DFT results

With r2SCAN+rVV10, we obtain for Ta3NbAs4O4 (space group P1) a unit cell volume (12 atoms) of 185.6 Å³.

Calculations on Bi3Sb2Te4I (space group R3m) with r2SCAN+D4 yield a unit cell volume (hexagonal axes, 30 atoms) of 1069 Å³ and a volume per atom of 35.63 Å³.

Calculations on the calcium tungsten oxide CaWO4 (space group I4_1/a) with vdW-DF2 yield a unit cell volume of 334.3 Å³ and a number of atoms in the cell of 24.

With DFT-PBEsol, we obtain for Al3GaPSb2As (space group Pm) a unit cell volume of 200.1 Å³ and a number of formula units Z of 1.

With PET-OMat-S (machine-learned potential), we obtain for B2 PdCu a unit cell volume of 27.24 Å³, a number of atoms in the cell of 2 and a volume per atom of 13.62 Å³.

Calculations on AlIn7Sb24S48 (space group Cm) with HSE06+D3 yield a unit cell volume of 3883 Å³, a number of atoms in the cell of 160 and a volume per atom of 24.27 Å³.

Calculations on PtSeTe (space group P2_1/m) with PET-OMAD-S (machine-learned potential) yield a unit cell volume of 133.5 Å³ and a number of atoms in the cell of 6.

Calculations on the holmium manganese sulfide Ho4MnS7 (space group Cm) with DFT (r2SCAN) yield a unit cell volume (24 atoms) of 518.9 Å³.

With PET-OMat-S (machine-learned potential), we obtain for hexagonal GaMn3 (remark: not the ground state) a unit cell volume (8 atoms) of 96.98 Å³.

With rev-vdW-DF2, we obtain for CSe (space group P2_13) a unit cell volume (8 atoms) of 185.8 Å³ and a volume per atom of 23.22 Å³.

Calculations on Pd4SiGe (space group Imma) with HISS yield a unit cell volume of 355.3 Å³ and a number of formula units Z of 4.

Calculations on the francium cerium zinc selenide FrCeZnSe3 (space group Cmcm) with r2SCAN+rVV10 yield a unit cell volume (24 atoms) of 776.4 Å³.

With DFT (r2SCAN), we obtain for intermetallic TiAl2 (space group I4_1/amd) a unit cell volume of 376.6 Å³ and a number of formula units Z of 8.

With PET-OMat-S (machine-learned potential), we obtain for intermetallic KMg2Zn2Bi3 (space group R-3m) a unit cell volume (hexagonal axes) of 753.9 Å³ and a number of atoms in the cell of 24.

With DFT (LDA), we obtain for GeSi5 (space group P3m1) a unit cell volume of 121.6 Å³, a number of formula units Z of 1 and a volume per atom of 20.27 Å³.

With DFT-PBEsol, we obtain for intermetallic V9Nb4 (space group R-3m) a unit cell volume (hexagonal axes, Z = 3) of 571.0 Å³ and a volume per atom of 14.64 Å³.